{"compound": "K₇CsBr₂", "space_group": "R3̄m, rhombohedral", "method": "DFT (r2SCAN)", "net moment [μB/formula unit]": 0.00}
{"compound": "MoCaSiN₄", "space_group": "I4̄, tetragonal", "method": "DFT (PBE)", "net moment [μB/formula unit]": 0.00}
{"compound": "CrTiF6", "space_group": "C2/m", "method": "r2SCAN+U", "net moment [μB/formula unit]": 4.0}
{"compound": "Pd₂Co", "space_group": "Cmcm, orthorhombic", "method": "DFT (PBEsol)", "remark": "another spin order may be lower", "net moment [μB/formula unit]": 2.62}